Simulation summary

orthorhombic BaAg2In3 (Cmcm, No. 63) was studied in r2SCAN, where its formation energy per atom equals -0.4 eV per atom.
orthorhombic TlCuHfSeS2 (Cmcm, No. 63) was studied in r2SCAN, where its formation energy per atom equals -1.1 eV per atom.
InB2NSb2 (P3m1) was studied in LDA+SOC (remark: doubtful: it includes the strain energy of another functional's geometry), where its formation energy per atom equals 0.1 eV per atom.
Within r2SCAN+rVV10, RbCaTaS4 (P21/m) is found to have a formation energy per atom of -1.6 eV per atom.